Simulation summary

Within r2SCAN, Zn₃GaB₆PO₁₂ (R3m, No. 160) is found to have a number of 3d electrons per zinc atom in filled states of 9.9, a mean energy of the filled zinc 3d states measured from the valence band edge of -4.80 eV, a number of 4s electrons per gallium atom in filled states of 0.7, a mean energy of the filled gallium 4s states measured from the valence band edge of -6.49 eV, a number of 4p electrons per gallium atom in filled states of 1.0 and a mean energy of the filled gallium 4p states measured from the valence band edge of -4.76 eV. Within r2SCAN+rVV10, BiCu₂Te₂ (P6₃/mmc, No. 194) is found to have a number of 5s electrons per tellurium atom in filled states of 1.9, a Te 5s-band center vs. EF (occupied states) of -11.28 eV, a number of 5p electrons per tellurium atom in filled states of 4.4 and a Te 5p-band center vs. EF (occupied states) of -2.88 eV. Within r2SCAN, LaNiAs₂ (P4/nmm, No. 129) is found to have a number of 5d electrons per lanthanum atom in filled states of 2.2, a number of 4f electrons per lanthanum atom in filled states of 0.2, a La 4f-band center vs. EF (occupied states) of -1.88 eV, a number of 3d electrons per nickel atom in filled states of 8.9, a Ni 3d-band center vs. EF (occupied states) of -1.97 eV and a number of 4s electrons per arsenic atom in filled states of 1.6. Within r2SCAN+rVV10, LiPaSb₂S₆ (R3, No. 146) is found to have a number of 3p electrons per sulfur atom in filled states of 4.6 and a mean energy of the filled sulfur 3p states measured from the valence band edge of -2.16 eV. Within r2SCAN+rVV10, CuBe₂GaTe₄ (I4̄2m, No. 121) is found to have a number of 3d electrons per copper atom in filled states of 9.8, a mean energy of the filled copper 3d states measured from the valence band edge of -2.14 eV, a number of 4s electrons per gallium atom in filled states of 1.2, a mean energy of the filled gallium 4s states measured from the valence band edge of -7.36 eV, a number of 4p electrons per gallium atom in filled states of 1.9 and a number of 5s electrons per tellurium atom in filled states of 1.6. Within r2SCAN, Ca₂In₃Ga (Pmm2, No. 25) is found to have a number of 4p electrons per gallium atom in filled states of 2.6 and a Ga 4p-band center vs. EF (occupied states) of -2.67 eV. FrCOF₃ (P2₁/c, No. 14) was studied in r2SCAN, where its number of 2p electrons per carbon atom in filled states equals 1.3, its mean energy of the filled carbon 2p states measured from the valence band edge equals -6.64 eV, its number of 2p electrons per oxygen atom in filled states equals 4.8, its mean energy of the filled oxygen 2p states measured from the valence band edge equals -1.41 eV, its number of 2p electrons per fluorine atom in filled states equals 5.4 and its mean energy of the filled fluorine 2p states measured from the valence band edge equals -3.83 eV. Within r2SCAN, YIrB (P6̄m2, No. 187) is found to have a number of 4d electrons per yttrium atom in filled states of 1.9, an Y 4d-band center vs. EF (occupied states) of -2.90 eV, a number of 5d electrons per iridium atom in filled states of 7.9, an Ir 5d-band center vs. EF (occupied states) of -3.66 eV, a number of 2p electrons per boron atom in filled states of 2.5 and a B 2p-band center vs. EF (occupied states) of -4.12 eV. Within r2SCAN, SrAgAl₃ (I4mm, No. 107) is found to have a number of 4d electrons per silver atom in filled states of 9.8, an Ag 4d-band center vs. EF (occupied states) of -5.58 eV, a number of 3p electrons per aluminum atom in filled states of 2.4 and an Al 3p-band center vs. EF (occupied states) of -2.75 eV. Au₄ZnAl (C2/c, No. 15) was studied in r2SCAN, where its number of 5d electrons per gold atom in filled states equals 9.7, its Au 5d-band center vs. EF (occupied states) equals -4.96 eV, its number of 3d electrons per zinc atom in filled states equals 10, its Zn 3d-band center vs. EF (occupied states) equals -7.71 eV, its number of 3p electrons per aluminum atom in filled states equals 2.5 and its Al 3p-band center vs. EF (occupied states) equals -4.66 eV. Within r2SCAN, Zr₄BiSb (I4mm, No. 107) is found to have a number of 5s electrons per antimony atom in filled states of 1.4, a Sb 5s-band center vs. EF (occupied states) of -10.37 eV, a number of 5p electrons per antimony atom in filled states of 3.6 and a Sb 5p-band center vs. EF (occupied states) of -3.75 eV. ScNiPb (P6̄2m, No. 189) was studied in r2SCAN, where its number of 3d electrons per scandium atom in filled states equals 1.9, its Sc 3d-band center vs. EF (occupied states) equals -2.02 eV, its number of 3d electrons per nickel atom in filled states equals 8.9, its Ni 3d-band center vs. EF (occupied states) equals -1.95 eV, its number of 6s electrons per lead atom in filled states equals 1.5 and its Pb 6s-band center vs. EF (occupied states) equals -9.53 eV. Ba₂Pa(SH)S₄ (Cmc2₁, No. 36) was studied in r2SCAN+rVV10, where its number of 5p electrons per barium atom in filled states equals 6.0, its mean energy of the filled barium 5p states measured from the valence band edge equals -11.79 eV, its number of 6d electrons per protactinium atom in filled states equals 2.8, its number of 5f electrons per protactinium atom in filled states equals 1.7, its mean energy of the filled protactinium 5f states measured from the valence band edge equals -1.02 eV and its number of 1s electrons per hydrogen atom in filled states equals 0.6. Within r2SCAN, EuIr₂Si₂ (I4/mmm, No. 139) is found to have a number of 3p electrons per silicon atom in filled states of 2.7 and a Si 3p-band center vs. EF (occupied states) of -4.31 eV. BaLa₂VO₅ (Immm, No. 71) was studied in r2SCAN+U, where its number of 3d electrons per vanadium atom in filled states equals 3.4, its mean energy of the filled vanadium 3d states measured from the valence band edge equals -1.50 eV, its number of 2p electrons per oxygen atom in filled states equals 4.9 and its mean energy of the filled oxygen 2p states measured from the valence band edge equals -4.38 eV. RbPu₂SbS₈ (Cm, No. 8) was studied in r2SCAN+rVV10, where its number of 4p electrons per rubidium atom in filled states equals 6.0, its mean energy of the filled rubidium 4p states measured from the valence band edge equals -10.07 eV, its number of 6d electrons per plutonium atom in filled states equals 2.4, its number of 5f electrons per plutonium atom in filled states equals 5.1, its mean energy of the filled plutonium 5f states measured from the valence band edge equals -1.39 eV and its number of 5s electrons per antimony atom in filled states equals 1.8. Within r2SCAN, Nb4InSiC2 (P-6m2) is found to have a number of 3p electrons per silicon atom in filled states of 2.7, a Si 3p-band center vs. EF (occupied states) of -3.21 eV, a number of 2p electrons per carbon atom in filled states of 3.1 and a C 2p-band center vs. EF (occupied states) of -4.63 eV. HfNb₄Mn₅ (P4/mmm, No. 123) was studied in r2SCAN, where its number of 5d electrons per hafnium atom in filled states equals 3.2, its Hf 5d-band center vs. EF (occupied states) equals -2.10 eV, its number of 4d electrons per niobium atom in filled states equals 4.3, its Nb 4d-band center vs. EF (occupied states) equals -2.55 eV, its number of 3d electrons per manganese atom in filled states equals 5.9 and its Mn 3d-band center vs. EF (occupied states) equals -1.57 eV. SrAs₂O₄ (C2/m, No. 12) was studied in r2SCAN+rVV10, where its number of 4s electrons per arsenic atom in filled states equals 1.4, its mean energy of the filled arsenic 4s states measured from the valence band edge equals -6.99 eV, its number of 4p electrons per arsenic atom in filled states equals 1.7, its mean energy of the filled arsenic 4p states measured from the valence band edge equals -3.51 eV, its number of 2p electrons per oxygen atom in filled states equals 5.0 and its mean energy of the filled oxygen 2p states measured from the valence band edge equals -2.77 eV. BaAuIn₂Ga (I4mm, No. 107) was studied in r2SCAN, where its number of 5p electrons per indium atom in filled states equals 2.2, its In 5p-band center vs. EF (occupied states) equals -3.02 eV, its number of 4s electrons per gallium atom in filled states equals 1.3, its Ga 4s-band center vs. EF (occupied states) equals -6.09 eV, its number of 4p electrons per gallium atom in filled states equals 2.5 and its Ga 4p-band center vs. EF (occupied states) equals -2.63 eV. SD-Li₂PO₂N was studied in r2SCAN, where its number of 3p electrons per phosphorus atom in filled states equals 1.2, its mean energy of the filled phosphorus 3p states measured from the valence band edge equals -5.65 eV, its number of 2p electrons per oxygen atom in filled states equals 5.2, its mean energy of the filled oxygen 2p states measured from the valence band edge equals -3.10 eV, its number of 2p electrons per nitrogen atom in filled states equals 4.6 and its mean energy of the filled nitrogen 2p states measured from the valence band edge equals -2.62 eV. Within r2SCAN, Y₆Zn₂Ga (Immm, No. 71) is found to have a number of 4d electrons per yttrium atom in filled states of 2.1, an Y 4d-band center vs. EF (occupied states) of -1.22 eV, a number of 3d electrons per zinc atom in filled states of 9.9, a Zn 3d-band center vs. EF (occupied states) of -7.18 eV, a number of 4s electrons per gallium atom in filled states of 1.3 and a Ga 4s-band center vs. EF (occupied states) of -6.14 eV. Sc₄MgSnC₂ (P6̄m2, No. 187) was studied in r2SCAN, where its number of 3d electrons per scandium atom in filled states equals 1.7, its number of 5s electrons per tin atom in filled states equals 1.5, its Sn 5s-band center vs. EF (occupied states) equals -7.09 eV, its number of 5p electrons per tin atom in filled states equals 2.9, its Sn 5p-band center vs. EF (occupied states) equals -2.44 eV and its number of 2p electrons per carbon atom in filled states equals 3.5. La₁₂Co₆Sn (Im3̄, No. 204) was studied in r2SCAN, where its number of 5d electrons per lanthanum atom in filled states equals 2.3, its La 5d-band center vs. EF (occupied states) equals -1.52 eV, its number of 4f electrons per lanthanum atom in filled states equals 0.2, its La 4f-band center vs. EF (occupied states) equals -1.18 eV, its number of 3d electrons per cobalt atom in filled states equals 7.9 and its Co 3d-band center vs. EF (occupied states) equals -1.69 eV.